First-principles data

PET-OMat-S (machine-learned potential) run on SrCu2SiTe4 [I222] finished: unit cell volume = 474.9 Å³, number of formula units Z = 2
r2SCAN run on YbRu2As2 [I4/mmm] finished: unit cell volume (Z = 2) = 176.4 Å³